Simulation summary

We ran DFT (r2SCAN) on AuHfSi (C2/m, no. 12) and found that its real part of the dielectric constant at a wavelength of 633 nm is 7.3 and its optical dielectric constant (imaginary part, 633 nm) is 21.

We ran DFT (r2SCAN) on CuRhRuGe (F$\bar{4}$3m, no. 216) and found that its real part of the dielectric constant at a wavelength of 633 nm is 0.96 and its optical dielectric constant (imaginary part, 633 nm) is 16.

We ran DFT (r2SCAN) on Nb$_{2}$WMn (P4/mmm, tetragonal) and found that its real part of the dielectric constant at a wavelength of 633 nm is -3.9 and its optical dielectric constant (imaginary part, 633 nm) is 28.

We ran DFT (r2SCAN) on ordered Ba$_{0.25}$Ca$_{0.75}$Mg$_2$ (R3m, no. 160) and found that its real part of the dielectric constant at a wavelength of 633 nm is -14 and its optical dielectric constant (imaginary part, 633 nm) is 6.3.

We ran DFT (r2SCAN) on Ni$_2$Sc$_2$Si (C2/c, no. 15) and found that its real part of the dielectric constant at a wavelength of 633 nm is -1.5 and its optical dielectric constant (imaginary part, 633 nm) is 17.

We ran DFT (r2SCAN) on NdAl2Ge2 (P-3m1) and found that its real part of the dielectric constant at a wavelength of 633 nm is 8.7 and its optical dielectric constant (imaginary part, 633 nm) is 13.

We ran DFT (r2SCAN) on ZrMnNiSi2 (I-4m2) and found that its real part of the dielectric constant at a wavelength of 633 nm is 2.8 and its optical dielectric constant (imaginary part, 633 nm) is 20.

When Y$_3$CaSi$_8$ (P$\bar{4}$m2, no. 115) is calculated with DFT (r2SCAN), the real part of the dielectric constant at a wavelength of 633 nm is -4.5 and the optical dielectric constant (imaginary part, 633 nm) is 21.

When SrMgIrO6 (P312) is calculated with DFT (r2SCAN), the real part of the dielectric constant at a wavelength of 633 nm is 9.5 and the optical dielectric constant (imaginary part, 633 nm) is 12.

When In$_4$NiLa (Pmma, no. 51) is calculated with DFT (r2SCAN), the real part of the dielectric constant at a wavelength of 633 nm is -8.2 and the optical dielectric constant (imaginary part, 633 nm) is 24.

We ran DFT (r2SCAN) on Ga$_7$Au$_4$Y$_3$ (C2/m, no. 12) and found that its real part of the dielectric constant at a wavelength of 633 nm is -11 and its optical dielectric constant (imaginary part, 633 nm) is 24.

We ran r2SCAN+rVV10 on OsHgO$_4$ (C2/c, no. 15) and found that its real part of the dielectric constant at a wavelength of 633 nm is 1.9 and its optical dielectric constant (imaginary part, 633 nm) is 0.86.

When ZnTi$_3$ (Pmmn, no. 59) is calculated with DFT (r2SCAN), the real part of the dielectric constant at a wavelength of 633 nm is -0.78 and the optical dielectric constant (imaginary part, 633 nm) is 25.

We ran DFT (r2SCAN) on InAuYb (P$\bar{6}$2m, no. 189) and found that its real part of the dielectric constant at a wavelength of 633 nm is -6.8 and its optical dielectric constant (imaginary part, 633 nm) is 20.

We ran DFT (r2SCAN) on In$_3$Zn$_4$Sr$_2$Ge (P$\bar{4}$m2, no. 115) and found that its real part of the dielectric constant at a wavelength of 633 nm is -4.2 and its optical dielectric constant (imaginary part, 633 nm) is 19.

We ran DFT (r2SCAN) on Y2Pd2Ga3 (C2/m) and found that its real part of the dielectric constant at a wavelength of 633 nm is -6.5 and its optical dielectric constant (imaginary part, 633 nm) is 16.

When AuPdScY (F$\bar{4}$3m, no. 216) is calculated with DFT (r2SCAN), the real part of the dielectric constant at a wavelength of 633 nm is -5.5 and the optical dielectric constant (imaginary part, 633 nm) is 8.0.

We ran DFT (r2SCAN) on AgPt$_8$Ba$_3$ (R3m, no. 160) and found that its real part of the dielectric constant at a wavelength of 633 nm is 0.60 and its optical dielectric constant (imaginary part, 633 nm) is 25.

When Sn$_4$ZnBa (Cmcm, no. 63) is calculated with DFT (r2SCAN), the real part of the dielectric constant at a wavelength of 633 nm is -2.7 and the optical dielectric constant (imaginary part, 633 nm) is 22.

When Cu$_9$Mn$_3$Gd$_2$P$_7$ (P$\bar{6}$, no. 174) is calculated with DFT (r2SCAN), the real part of the dielectric constant at a wavelength of 633 nm is 9.6 and the optical dielectric constant (imaginary part, 633 nm) is 21.

We ran DFT (r2SCAN) on Ni$_2$Fe (Immm, no. 71) and found that its real part of the dielectric constant at a wavelength of 633 nm is -8.7 and its optical dielectric constant (imaginary part, 633 nm) is 30.

We ran DFT (r2SCAN) on Au$_2$YLa (P4/mmm, no. 123) and found that its real part of the dielectric constant at a wavelength of 633 nm is -3.3 and its optical dielectric constant (imaginary part, 633 nm) is 14.

We ran DFT (r2SCAN) on Pt$_9$MgSc$_2$ (P4/mmm, no. 123) and found that its real part of the dielectric constant at a wavelength of 633 nm is 12 and its optical dielectric constant (imaginary part, 633 nm) is 26.

We ran DFT (r2SCAN) on Al$_{20}$V$_2$Y (Fd$\bar{3}$m, no. 227) and found that its real part of the dielectric constant at a wavelength of 633 nm is -12 and its optical dielectric constant (imaginary part, 633 nm) is 28.

We ran DFT (r2SCAN) on AuAgTi$_2$ (P4mm, no. 99) and found that its real part of the dielectric constant at a wavelength of 633 nm is -4.8 and its optical dielectric constant (imaginary part, 633 nm) is 29.

We ran DFT (r2SCAN) on In$_2$ZnZr (P4/mmm, no. 123) and found that its real part of the dielectric constant at a wavelength of 633 nm is 14 and its optical dielectric constant (imaginary part, 633 nm) is 30.

We ran DFT (r2SCAN) on Au$_2$Pd$_6$Hf (C2/m, no. 12) and found that its real part of the dielectric constant at a wavelength of 633 nm is -5.2 and its optical dielectric constant (imaginary part, 633 nm) is 22.

When CuSbS (Pmn2$_1$, no. 31) is calculated with DFT (r2SCAN), the real part of the dielectric constant at a wavelength of 633 nm is 0.19 and the optical dielectric constant (imaginary part, 633 nm) is 17.

When Cu$_3$LaGe (Cmcm, no. 63) is calculated with DFT (r2SCAN), the real part of the dielectric constant at a wavelength of 633 nm is -8.2 and the optical dielectric constant (imaginary part, 633 nm) is 13.

We ran DFT (r2SCAN) on Ga$_6$Ni$_6$La (Immm, no. 71) and found that its real part of the dielectric constant at a wavelength of 633 nm is -4.9 and its optical dielectric constant (imaginary part, 633 nm) is 16.

When PtNi$_2$Ge$_4$ (R$\bar{3}$m, no. 166) is calculated with DFT (r2SCAN), the real part of the dielectric constant at a wavelength of 633 nm is -1.1 and the optical dielectric constant (imaginary part, 633 nm) is 17.

We ran DFT (r2SCAN) on SrPdSn (Pnma) and found that its real part of the dielectric constant at a wavelength of 633 nm is -1.4 and its optical dielectric constant (imaginary part, 633 nm) is 11.